Computed values

We ran r2SCAN meta-GGA on monoclinic ordered Ta0.5Nb0.5Co (space group P2_1/m) and found that its energy above the convex hull is 67 meV per atom, its E_coh is 6.06 eV atom⁻¹, its density of states at the Fermi energy is 0.41 per eV per atom, its bare Sommerfeld coefficient is 1.92 mJ/(mol K²), its calculated density is 11.39 g/cm3 and its formation energy per atom including spin-orbit coupling is -0.106 eV atom⁻¹.

When ScNiSi (space group Pnma) is calculated with r2SCAN meta-GGA, the energy above the convex hull is 0.0 meV per atom, the E_coh is 5.36 eV atom⁻¹, the density of states at the Fermi energy is 0.43 per eV per atom, the bare Sommerfeld coefficient is 3.06 mJ/(mol K²) and the calculated density is 4.95 g/cm3.

We ran r2SCAN+rVV10 on tetragonal LaBiSb2 (lanthanum bismuth antimonide) (space group P4/mmm) and found that its energy above the convex hull is 110 meV per atom, its E_coh is 3.76 eV atom⁻¹, its density of states at the Fermi energy is 0.55 per eV per atom, its bare Sommerfeld coefficient is 5.20 mJ/(mol K²), its calculated density is 8.45 g/cm3 and its formation energy per atom including spin-orbit coupling is -0.664 eV atom⁻¹.

We ran r2SCAN meta-GGA on rhombohedral BaLa3(BO3)4 (space group R32) and found that its energy above the convex hull is 106 meV per atom, its E_coh is 6.71 eV atom⁻¹, its density of states at the Fermi energy is 0.54 per eV per atom, its bare Sommerfeld coefficient is 25.6 mJ/(mol K²) and its calculated density is 4.35 g/cm3.

When rhombohedral Sc-Co-Cu compound Sc3Co8Cu (space group R3m) is calculated with r2SCAN meta-GGA, the energy above the convex hull is 27 meV per atom, the E_coh is 4.67 eV atom⁻¹, the density of states at the Fermi energy is 0.90 per eV per atom, the bare Sommerfeld coefficient is 25.6 mJ/(mol K²) and the calculated density is 7.01 g/cm3.

When tetragonal Ho-Ni-In compound HoNi9In2 (space group P4/mbm) is calculated with r2SCAN meta-GGA, the energy above the convex hull is 13 meV per atom, the density of states at the Fermi energy is 0.77 per eV per atom, the bare Sommerfeld coefficient is 21.8 mJ/(mol K²), the calculated density is 9.59 g/cm3 and the non-4f contribution to the total magnetic moment is 0.00 μB per formula unit.

We ran r2SCAN meta-GGA on orthorhombic Ti-Ir-Zn compound Ti5Ir6Zn (space group Immm) and found that its energy above the convex hull is 24 meV per atom, its E_coh is 6.52 eV atom⁻¹, its density of states at the Fermi energy is 0.72 per eV per atom, its bare Sommerfeld coefficient is 20.3 mJ/(mol K²), its calculated density is 13.79 g/cm3 and its formation energy per atom including spin-orbit coupling is -0.870 eV atom⁻¹.

We ran r2SCAN meta-GGA on orthorhombic YCrB4 (yttrium chromium boride) (space group Pbam) and found that its energy above the convex hull is 0.0 meV per atom, its E_coh is 6.10 eV atom⁻¹, its density of states at the Fermi energy is 0.04 per eV per atom, its bare Sommerfeld coefficient is 0.54 mJ/(mol K²) and its calculated density is 5.18 g/cm3. Measurements on it find a density of 5.14 g/cm³ (YCrB4 type).